Simulation summary

## AgPdSnSe4 [Imma]
r2SCAN results
hull distance: 8 meV/atom
cohesive energy: 3.24 eV atom⁻¹
N(EF): 0.34 per eV per atom
band value of the electronic specific heat coefficient: 5.53 mJ/(mol K²)
mass density: 6.42 g/cm3
formation energy per atom including spin-orbit coupling: -0.332 eV atom⁻¹

## AlAg₂S₃ [No. 44]
r2SCAN results
hull distance: 85 meV/atom
cohesive energy: 3.59 eV atom⁻¹
N(EF): 0.48 per eV per atom
band value of the electronic specific heat coefficient: 6.78 mJ/(mol K²)
mass density: 4.32 g/cm3

## InAu₂Dy₂ [No. 127]
r2SCAN results
remark: 4f levels left out
hull distance: 0.0 meV/atom
N(EF): 0.62 per eV per atom
band value of the electronic specific heat coefficient: 7.30 mJ/(mol K²)
mass density: 11.97 g/cm3
formation energy per atom including spin-orbit coupling: -0.939 eV atom⁻¹

## Al₂Ni₃ [No. 123]
r2SCAN results
hull distance: 59 meV/atom
cohesive energy: 4.75 eV atom⁻¹
N(EF): 0.54 per eV per atom
band value of the electronic specific heat coefficient: 6.35 mJ/(mol K²)
mass density: 6.66 g/cm3

## antiperovskite AlLa₃N [No. 221]
r2SCAN+rVV10 results
hull distance: 0.0 meV/atom
cohesive energy: 5.15 eV atom⁻¹
N(EF): 0.46 per eV per atom
band value of the electronic specific heat coefficient: 5.40 mJ/(mol K²)
mass density: 5.79 g/cm3

## ZnPt₉Mn₂ [No. 123]
r2SCAN results
hull distance: 0.0 meV/atom
cohesive energy: 5.39 eV atom⁻¹
N(EF): 0.77 per eV per atom
band value of the electronic specific heat coefficient: 21.7 mJ/(mol K²)
mass density: 17.96 g/cm3
formation energy per atom including spin-orbit coupling: -0.446 eV atom⁻¹

## BaCa2La [R3m]
r2SCAN results
hull distance: 58 meV/atom
cohesive energy: 2.48 eV atom⁻¹
N(EF): 0.45 per eV per atom
band value of the electronic specific heat coefficient: 4.28 mJ/(mol K²)
mass density: 3.19 g/cm3

## AuRuNb [No. 63]
r2SCAN results
hull distance: 39 meV/atom
cohesive energy: 5.57 eV atom⁻¹
N(EF): 0.42 per eV per atom
band value of the electronic specific heat coefficient: 3.00 mJ/(mol K²)
mass density: 13.26 g/cm3
formation energy per atom including spin-orbit coupling: -0.198 eV atom⁻¹

## Y₄SiTe₂Se [No. 10]
r2SCAN+rVV10 results
hull distance: 0.0 meV/atom
cohesive energy: 5.36 eV atom⁻¹
N(EF): 0.36 per eV per atom
band value of the electronic specific heat coefficient: 6.80 mJ/(mol K²)
mass density: 5.58 g/cm3
formation energy per atom including spin-orbit coupling: -1.616 eV atom⁻¹

## CuCs₄Sb₂Br₁₂ [No. 12]
r2SCAN+U+rVV10 results
hull distance: 0.0 meV/atom
N(EF): 0.15 per eV per atom
band value of the electronic specific heat coefficient: 6.5 mJ/(mol K²)
mass density: 4.65 g/cm3
formation energy per atom including spin-orbit coupling: -1.293 eV atom⁻¹

## Ga₂Rh₂Ge [No. 164]
r2SCAN results
hull distance: 82 meV/atom
cohesive energy: 4.59 eV atom⁻¹
N(EF): 0.45 per eV per atom
band value of the electronic specific heat coefficient: 5.30 mJ/(mol K²)
mass density: 8.95 g/cm3

## TiPdCu2Zn [P21/m]
r2SCAN results
hull distance: 65 meV/atom
cohesive energy: 3.88 eV atom⁻¹
N(EF): 0.51 per eV per atom
band value of the electronic specific heat coefficient: 6.05 mJ/(mol K²)
mass density: 8.55 g/cm3